Computed values

Task: estimate the r2SCAN+rVV10 result for orthorhombic BaSnOTe (Pnma).
Answer: 2p-projected electron count per O site in the occupied bands 5.1, occupied O 2p band center relative to the valence band maximum -3.21 eV, 5s-projected electron count per Te site in the occupied bands 1.8, occupied Te 5s band center relative to the valence band maximum -10.79 eV, 5p-projected electron count per Te site in the occupied bands 4.7 and occupied Te 5p band center relative to the valence band maximum -2.15 eV

Q: What does HSE06 hybrid DFT give for trigonal ordered Sn0.5Si2.5Ge2C (P3m1)?
A: The density of states within about 0.4 eV of the Fermi energy is 0.041 states/eV per atom.

Task: estimate the r2SCAN+rVV10 result for I41/a BaMoO4(101) on Cmcm NaAlF4(010).
Answer: work of separation (WoS) 0.60 J/m2, minimum atom–atom distance between film and substrate 2.32 angstrom and interface dipole potential -0.86 eV

Q: What does HSE06 hybrid DFT give for monoclinic SrCo3O(PO4)3 (P21/m)?
A: The calculated direct band gap is 2.38 eV.

Task: estimate the r2SCAN+rVV10 with HSE06 band edges result for the Pm-3m BaZrO3(100)/P63/mmc BN(0001) heterojunction.
Answer: VBM of the film relative to the substrate 0.40 eV and CBM of the film relative to the substrate -0.44 eV

Q: What does r2SCAN meta-GGA give for rhombohedral ScGaO (R-3m)?
A: The net magnetic moment μ is 0.0 μB/atom.

Q: What does HSE06+D3(BJ) give for monoclinic W3Se5Te (Cm)?
A: The calculated minimum direct band gap is 1.962 eV.

Q: What does r2SCAN meta-GGA give for BaPtAs2 (Cmcm)?
A: The Ba 5d partial density of states at the Fermi level per eV per Ba atom is 0.16, the Pt 5d partial density of states at the Fermi level per eV per Pt atom is 0.29, the As 4s partial density of states at the Fermi level per eV per As atom is 0.035 and the As 4p partial density of states at the Fermi level per eV per As atom is 0.33.

Task: estimate the r2SCAN+rVV10 result for I4/mcm Zr2Ni(110) on a Fm-3m Na2O(111) substrate (remark: this method failed a lab check: work of separation).
Answer: work of separation (WoS) 1.49 J/m2

Task: estimate the r2SCAN meta-GGA result for monoclinic Cu2MgSiTeSe3 (Cm).
Answer: net magnetic moment μ 0.0 μB/atom

Q: What does r2SCAN+rVV10 give for Sr2MgP2 (Ibam)?
A: The C44 is 27.3 GPa, the C55 is 34.0 GPa and the C66 is 28.3 GPa.

Q: What does HSE12 give for the hexagonal Sc2AsTe (11-20) surface (P63/mmc) (7.8 Å thick layer)?
A: The calculated Eg is 0.0 eV.